A (011̄2)-oriented surface of CaMnB₂O₆ (R3̄, No. 148) (terminated by half a layer of O over B, O, half a layer of O and CaMn) was studied in r2SCAN+U, where its surface formation energy equals 0.94 J/m².

C₂₃H₁₉N₃S₂ (C2, No. 5) was studied in r2SCAN+rVV10, where its m*_DOS (electrons) equals 3.1 m0, its effective density of states at the conduction band edge at room temperature equals 1.4e+20 cm^-3, its splitting between the lowest and second-lowest conduction bands equals 0.30 eV, its hole effective mass m_h* equals 18 m0, its m_h* (DOS) equals 14 m0 and its hole effective density of states (Nv) at room temperature equals 1.3e+21 cm^-3.

Within r2SCAN, V2RhPt8 (C2/m) is found to have a saturation magnetic polarisation J_s of 0.12 T and a spin polarisation at the Fermi level of 30 %.

AuInTe2 (I-42m) was studied in r2SCAN+rVV10, where its modulus of elasticity in shear equals 9 GPa and its modulus of elasticity equals 24 GPa.

Within r2SCAN+rVV10, Sn₂Bi₂Te₅ (P3̄m1, No. 164) is found to have a number of electrons in occupied 5s states per Te atom of 1.8, a centre of gravity of the occupied Te 5s states with respect to the Fermi energy of -11.64 eV, a number of electrons in occupied 5p states per Te atom of 4.3 and a centre of gravity of the occupied Te 5p states with respect to the Fermi energy of -3.17 eV.

Within r2SCAN and r2SCAN+rVV10, Ba2S3 (I41md) (remark: signs depend on the cell's orientation) is found to have a linear EO (Pockels) coefficient r33 of -4.88 pm/V, a linear EO (Pockels) coefficient r51 of 1.24 pm/V and a linear EO (Pockels) coefficient r13 of 0.26 pm/V.

Within optB88-vdW, BFCl₂ (Cmcm, No. 63) (at 1.5 GPa) is found to have a volume per atom of 18.4 Å^3/atom.

RuTi₄Ge (Pm, No. 6) was studied in r2SCAN, where its E_form equals -0.44 eV atom⁻¹.

γ′-Cu₃Al(021) on a rhombohedral Sb₂TeSe₂(0001) substrate was studied in r2SCAN+rVV10, where its shortest nearest-neighbour distance across the interface equals 2.52 Å.

Tl₂K₂RbCl₅ (Immm, No. 71) was studied in r2SCAN shifted to the HSE06 gap + SOC, where its n(0) equals 1.79, its high-frequency dielectric constant ε_∞ equals 3.22, its refractive index at 589 nm equals 1.85, its Δn (long-wavelength limit) equals 0.030, its refractive-index anisotropy at 589 nm equals 0.041 and its ν_d equals 20.

A (110)-oriented surface of Ta₃AgLa₁₂O₂₈ (P2/m, No. 10) was studied in r2SCAN (remark: may be polar), where its surface formation energy equals 1.00 J/m².

PtY₆As₂Se₃ (C2/m, No. 12) was studied in r2SCAN, where its B_0 equals 76 GPa.

Within HSE06, B incorporated on the Si sublattice in sinoite (disilicon dinitride oxide) (remark: shallow levels aren't counted) is found to have a max. stable charge state of 1 e and a lower limit of the stable charge-state range of -1 e.

CuPdMn₂N (P4/mmm, No. 123) was studied in r2SCAN, where its EFG tensor eigenvalue V_zz for Mn equals -6.76 ×10²¹ V/m², its electric field gradient asymmetry η at the manganese nucleus equals 0.13, its Mn NQCC (absolute value) equals 53.9 MHz, its highest-frequency Mn NQR line equals 16.1 MHz, its EFG tensor eigenvalue V_zz for Cu equals -2.63 ×10²¹ V/m² and its electric field gradient asymmetry η at the copper nucleus equals 0.00.

An O monovacancy in paralaurionite (lead chloride hydroxide) was studied in HSE06 (remark: further charges may be stable), where its E(+2/0) - E_VBM equals 1.74 eV and its E_CBM - E(+2/0) equals 2.05 eV.

Within HSE06+D3, orthorhombic mercury monoxide (-1.6% biaxial strain in the (010) plane) is found to have a distance from Hg to its farthest first-shell neighbor of 2.030 Å and an out-of-plane strain ε_⊥ for the (010) orientation of 1.690 %.